Bi2S2BrCl [Pmm2] was studied in rev-vdW-DF2, where its cell volume V equals 179.7 Å³ and its number of atoms in the cell equals 6. K2Cr3Hf4Si3O24 [C2] was studied in PBE0, where its cell volume V equals 1151 Å³ and its number of atoms in the cell equals 72. Within MS2, PbSb2O6 [P-31m] is found to have a cell volume V of 131.0 Å³ and a number of formula units Z of 1. Ti4GeSi7 [C2] was studied in DFT (PBEsol), where its cell volume V equals 336.1 Å³, its number of atoms in the cell equals 24 and its volume per atom equals 14.01 Å³. Within r2SCAN meta-GGA, V6ZnSn [P4/mmm] is found to have a cell volume V of 118.0 Å³, a number of formula units Z of 1 and a volume per atom of 14.75 Å³. Cd2Mg5ZnTe8 [Amm2] was studied in DFT (PBEsol), where its cell volume V equals 1052 Å³ and its number of formula units Z equals 2. Within DFT (PBEsol), CaZnSe2 [P3m1] is found to have a cell volume V of 111.5 Å³ and a number of formula units Z of 1. Within DFT (PBEsol), Mo2Ge3 [C2/m] is found to have a cell volume V of 331.5 Å³, a number of formula units Z of 4 and a volume per atom of 16.58 Å³.